Computed values

Heusler GaMnCo2 by DFT-PBEsol => conventional cell volume 178.7 Å³, number of atoms in the cell 16